DFT results

crystal	symmetry	theory	spacing between the uppermost valence band and the next one of like spin [eV]
K3CmO3	Imma	DFT (r2SCAN)	0.05
K2PdF5	P4/mmm	DFT (r2SCAN)	1.21